In₃GaSb₄ in P-4m2 by vdW-DF2 -> elastic stiffness constant C44 19.97 GPa, Poisson's ratio (Voigt–Reuss–Hill average) 0.269, empirical-model Hv 2.375 GPa, aggregate compressional wave velocity VP 3.190 km s⁻¹, speed of sound (shear waves, polycrystal) 1.794 km s⁻¹, θD from elastic constants 176.3 K
Ti₂W in I4/mmm by PET-OMAD-S (machine-learned potential) -> elastic stiffness constant C44 16.91 GPa, Poisson's ratio (Voigt–Reuss–Hill average) 0.421, aggregate compressional wave velocity VP 4.113 km s⁻¹, speed of sound (shear waves, polycrystal) 1.522 km s⁻¹, θD from elastic constants 203.9 K
CaRhAl in P-62m by PET-MAD-S 1.6 (machine-learned potential) -> elastic stiffness constant C44 53.58 GPa, Poisson's ratio (Voigt–Reuss–Hill average) 0.286, aggregate compressional wave velocity VP 5.380 km s⁻¹, speed of sound (shear waves, polycrystal) 2.945 km s⁻¹, θD from elastic constants 366.9 K
SrLa₂NbO₆ in R-3 by SevenNet-l3i5 (machine-learned potential) -> elastic stiffness constant C44 27.40 GPa, Poisson's ratio (Voigt–Reuss–Hill average) 0.314, aggregate compressional wave velocity VP 4.605 km s⁻¹, speed of sound (shear waves, polycrystal) 2.396 km s⁻¹, θD from elastic constants 317.0 K
AuGa₂AlAs₄ in I-42m by PET-OMAD-S (machine-learned potential) -> elastic stiffness constant C44 24.06 GPa, Poisson's ratio (Voigt–Reuss–Hill average) 0.394, aggregate compressional wave velocity VP 3.840 km s⁻¹, speed of sound (shear waves, polycrystal) 1.603 km s⁻¹, θD from elastic constants 190.0 K
MgZnGa in P63/mmc by PET-OMat-S (machine-learned potential) -> elastic stiffness constant C44 9.97 GPa, Poisson's ratio (Voigt–Reuss–Hill average) 0.371, aggregate compressional wave velocity VP 3.703 km s⁻¹, speed of sound (shear waves, polycrystal) 1.677 km s⁻¹, θD from elastic constants 214.6 K
Cd₂Zn₄S₃Te₃ in P3m1 by PET-OMAD-S (machine-learned potential) -> elastic stiffness constant C44 16.78 GPa, Poisson's ratio (Voigt–Reuss–Hill average) 0.330, aggregate compressional wave velocity VP 3.940 km s⁻¹, speed of sound (shear waves, polycrystal) 1.985 km s⁻¹, θD from elastic constants 225.7 K
Hf2RuPd in Fm-3m by DFT-PBEsol -> elastic stiffness constant C44 67.91 GPa, ħω_p (directional average) 5.734 eV, directionally averaged resistivity–mean free path product 8.236 10⁻¹⁶ Ω m², Poisson's ratio (Voigt–Reuss–Hill average) 0.402, aggregate compressional wave velocity VP 4.185 km s⁻¹, speed of sound (shear waves, polycrystal) 1.692 km s⁻¹
Ba₃Fe₂SnO₉ in P-3m1 by DFT-r2SCAN -> elastic stiffness constant C44 84.60 GPa, maximum atom-resolved spin moment 3.412 μ_B, Poisson's ratio (Voigt–Reuss–Hill average) 0.249, aggregate compressional wave velocity VP 6.451 km s⁻¹, speed of sound (shear waves, polycrystal) 3.729 km s⁻¹, θD from elastic constants 526.1 K
HfSH2 in R3m by DFT-PBEsol -> elastic stiffness constant C44 68.12 GPa, Poisson's ratio (Voigt–Reuss–Hill average) 0.231, aggregate compressional wave velocity VP 5.448 km s⁻¹, speed of sound (shear waves, polycrystal) 3.222 km s⁻¹, θD from elastic constants 483.8 K
CdGa4P4Se in R3m by PET-OMAD-S (machine-learned potential) -> elastic stiffness constant C44 33.34 GPa, Poisson's ratio (Voigt–Reuss–Hill average) 0.274, aggregate compressional wave velocity VP 5.173 km s⁻¹, speed of sound (shear waves, polycrystal) 2.888 km s⁻¹, θD from elastic constants 344.5 K
VCrIr₆ in P4/mmm by SevenNet-l3i5 (machine-learned potential) -> elastic stiffness constant C44 219.1 GPa, Poisson's ratio (Voigt–Reuss–Hill average) 0.280, aggregate compressional wave velocity VP 5.451 km s⁻¹, speed of sound (shear waves, polycrystal) 3.015 km s⁻¹, θD from elastic constants 414.4 K